Simulation summary

crystal & space group & case & method & remark & result \\
\hline
Rh$_{2}$CuSe$_{4}$ & Fd$\bar{3}$m, #227 & (100)-plane biaxial strain: -2.25%, cell clamped out of plane & DFT-r2SCAN & - & density of states N(E) averaged over approximately E$_{F}$ ± 0.4 eV 0.421 states/eV per atom; strain energy per atom 14.96 meV per atom; average in-plane normal stress (+ tensile, − compressive) -5.591 GPa \\
Cu$_{15}$Si$_{4}$ (100) (I$\bar{4}$3d) deposited on SnSe (010) (Cmcm) & - & - & r²SCAN+rVV10 with HSE06 band edges & this method failed a lab check: a barrier's change between two metals on one substrate & electron barrier height -0.0157 eV; hole barrier height 0.505 eV \\
argutite (germanium(IV) oxide) & - & oxygen divacancy & PBE0 & v_O–v_O(+4) may not be converged & (4+/2+) transition level above the valence band 1.78 eV \\
zinc-blende beryllium monosulfide & F$\bar{4}$3m, #216 & - & r²SCAN+rVV10 & - & effective mass of electrons 0.37 m_e \\
Tc$_{2}$OsO$_{8}$ & P$\bar{3}$m1, #164 & - & r²SCAN+rVV10 shifted to the HSE06 gap & - & calculated absorption onset energy minus bandgap 0.01 eV; photon energy hν at the 10 per micron onset of direct absorption 0.80 eV; absorption coefficient at 589 nm from direct transitions 56 per μm; ideal PCE at 0.5 μm absorber thickness (direct transitions only) 17.7 % \\
Tl2Ag2ZrSe4 & C2/m & - & r²SCAN+rVV10 & - & effective mass of electrons 0.51 m_e \\
ordered ZnS$_{0.5}$Se$_{0.5}$ & I$\bar{4}$2d, #122 & - & DFT (LDA) & - & highest Gamma-point phonon wavenumber of the calculated cell 335.2 cm-1 \\
IrY$_{2}$O$_{6}$ & P2$_{1}$/c, #14 & (10$\bar{2}$) face, O termination above O and Y & DFT-r2SCAN & - & γ$_{surf}$ 0.7 J/m² \\
film of Nb$_{2}$B$_{3}$ (010) (Cmcm) on W$_{2}$C (010) (Pbcn) & - & - & r²SCAN+rVV10 & - & work of separation (WoS) 4.82 J/m²; minimum atom–atom distance between film and substrate 2.19 Å; work function of Nb$_{2}$B$_{3}$ minus that of W$_{2}$C -0.59 eV \\
C$_{8}$H$_{15}$FN$_{6}$O$_{4}$S & P$\bar{1}$, #2 & - & DFT-HSE06 & - & calculated minimum vertical gap between the valence and conduction bands 4.61 eV; calculated band gap including spin-orbit coupling 4.54 eV \\
BiInPd$_{2}$Hf$_{2}$ & I$\bar{4}$2d, #122 & - & r²SCAN shifted to the HSE06 gap & - & calculated absorption onset energy minus bandgap 0.52 eV; photon energy hν at the 10 per micron onset of direct absorption 1.41 eV; absorption coefficient at 589 nm from direct transitions 48 per μm; ideal PCE at 0.5 μm absorber thickness (direct transitions only) 9.0 % \\
VTiO$_{4}$ & Pmn2$_{1}$, #31 & - & r²SCAN+U & - & F$_{vib}$(50 K) 74 meV per atom; F$_{vib}$(100 K) 73 meV per atom; F$_{vib}$(200 K) 67 meV per atom; F$_{vib}$(298 K) 54 meV per atom; F$_{vib}$(600 K) -21 meV per atom; F$_{vib}$(1000 K) -175 meV per atom \\